Computed values

According to r2SCAN+rVV10, RuIrTaSe6 (Cm) has a unit cell volume of 2568 Å³, a number of atoms in the cell of 126 and a volume per atom of 20.38 Å³.
According to MACE-MPA-0 (machine-learned potential), Ni3Zn3Ga (R-3m) has a unit cell volume (hexagonal axes, 21 atoms) of 283.4 Å³.
At the LDA level, GaAl4B6 (R-3m) shows a unit cell volume (hexagonal axes) of 320.8 Å³ and a number of atoms in the cell of 33.
According to r2SCAN, Ca2AgAuCu2Si4 (C222) has a unit cell volume of 350.6 Å³ and a number of atoms in the cell of 20.
At the r2SCAN level, Y2Fe2O7 (Fd-3m) shows a unit cell volume (Z = 8) of 994.4 Å³.
At the r2SCAN level, tin monotelluride (Pnma) shows a unit cell volume (8 atoms) of 264.4 Å³ and a volume per atom of 33.05 Å³.
At the r2SCAN+rVV10 level, MoAu3P2 (Pm) shows a unit cell volume of 1163 Å³ and a number of formula units Z of 12.
According to r2SCAN+rVV10, Mo8Cr (I4/mmm) has a unit cell volume of 271.7 Å³ and a number of formula units Z of 2.